Simulation summary

| crystal | space group | method | shear modulus [GPa] | modulus of elasticity [GPa] | Poisson ratio (ν) | ρ [g/cm3] | modulus of hydrostatic compression [GPa] | Ranganathan–Ostoja-Starzewski anisotropy index |
|---|---|---|---|---|---|---|---|---|
| Hf₄ScN₄ | I4/m | r2SCAN | 139 | 346 | 0.24 | 11.7 | 221 | 0.07 |